Ru₆AlSi (P4/mmm) was studied in DFT-r2SCAN, where its cell volume V equals 107.9 Å³ and its number of formula units Z equals 1.